{"compound": "NaCrSeS", "space_group": "R3m", "method": "r²SCAN", "magnetisation [T]": 0.45}